First-principles data

formula  symmetry  method  result
Cs2TeS2  Cmc21  DFT (LDA)  cell volume V (20 atoms) 651.7 Å³
In3AlN3As  Cm  PET-OMat-S (machine-learned potential)  unit-cell volume 274.4 Å³; number of atoms in the cell 16
Ni3Cu  Pmmm  DFT (r2SCAN)  volume of the conventional unit cell 42.88 Å³; number of atoms in the cell 4
β-LiPb  Pm-3m  DFT (PBE)  conventional cell volume 45.29 Å³; number of formula units Z 1; volume per atom 22.64 Å³
TaW2Ge  C2/m  DFT (r2SCAN)  volume of the conventional unit cell (96 atoms) 1566 Å³
In2CH2  I-4m2  DFT (r2SCAN)  cell volume 183.8 Å³; number of formula units Z 2
In2Au2Sn3  I4/mmm  DFT (PBEsol)  volume of the conventional unit cell 321.6 Å³; number of formula units Z 2; volume per atom 22.97 Å³
CdSnAs2 (cadmium tin arsenide)  P-4m2  DFT (r2SCAN)  unit cell volume (Z = 1) 113.5 Å³; volume per atom 28.38 Å³
CsCl-type HfRu  -  DFT (PBE)  cell volume V (Z = 1) 34.18 Å³
SnGeO2  P21  DFT (PBEsol)  volume of the unit cell (8 atoms) 127.3 Å³
RuIr2Si2  P-3m1  DFT (r2SCAN)  cell volume V 69.93 Å³; number of atoms in the cell 5
Hf3Zr3N6SO2  Cm  MACE-MPA-0+D3(BJ) (machine-learned potential)  unit cell volume 379.3 Å³; number of atoms in the cell 30